First-principles data

Formula, Symmetry, Theory, Result
PtAl₅ intermetallic, P3̄m1, OFR2, unit cell volume 93.62 Å³; number of atoms in the cell 6; volume per atom 15.60 Å³
sodium tantalum niobium oxide (Na₂TaNbO₆), R3̄, r2SCAN meta-GGA, unit cell volume (hexagonal axes) 354.8 Å³; number of formula units Z 3
lead hafnium titanium oxide (Pb₃HfTi₂O₉), Pmm2, DFT (PBEsol), unit cell volume (Z = 1) 197.2 Å³
calcium iron technetium oxide (Ca₂FeTcO₆), R3̄, r²SCAN+U, unit cell volume (hexagonal axes) 342.6 Å³; number of formula units Z 3
ordered TlO₃Br₀.₅Cl₀.₅, R3m, BEEF-vdW, "unit cell volume (hexagonal axes, 30 atoms) 618.0 Å³"
lithium vanadium fluoride (Li₂VF₅), C2/c, r²SCAN+U, unit cell volume 333.4 Å³; number of formula units Z 4; volume per atom 10.42 Å³
ordered CoNiGe₀.₅Si₁.₅, Pm, DFT-LDA, unit cell volume 93.09 Å³; number of atoms in the cell 8
VTaNbIr intermetallic, F4̄3m, DFT (PBEsol), unit cell volume 244.6 Å³; number of formula units Z 4; volume per atom 15.29 Å³
Sc₃Hf₂ZrIr₆ intermetallic, Cmmm, DFT (PBEsol), unit cell volume 401.5 Å³; number of formula units Z 2
ZnGeN₂, P3m1, MACE-MPA-0 (machine-learned potential), unit cell volume 48.31 Å³; number of atoms in the cell 4; volume per atom 12.08 Å³
IrCo3Si4, R3, DFT (PBE), unit cell volume (hexagonal axes) 279.2 Å³; number of atoms in the cell 24
Nb₄P₂O, P6̄m2, WC, unit cell volume 108.7 Å³; number of formula units Z 1; volume per atom 15.53 Å³
MgCd₂Y₃Au₂Ag, Ama2, PET-MAD-S 1.6 (machine-learned potential), unit cell volume 816.3 Å³; number of atoms in the cell 36
GeTiO4, Cmmm, DFT (PBE), unit cell volume 123.0 Å³; number of formula units Z 2
ZnTiO3, R-3, DFT (PBEsol), "unit cell volume (hexagonal axes, 60 atoms) 620.7 Å³"
Sr2IrNi, R3m, PET-OMat-S (machine-learned potential), unit cell volume (hexagonal axes) 375.6 Å³; number of atoms in the cell 12